CaYAgTe<sub>3</sub> in Cmcm, No. 63
functional: HSE06
calculated least direct gap: 1.61 eV
calculated band gap with spin-orbit coupling: 1.10 eV
calculated least direct gap with spin-orbit coupling: 1.37 eV

Sc<sub>6</sub>Te<sub>2</sub>S in C2/m, No. 12
functional: r2SCAN
elastic constant (C46): -9.4 GPa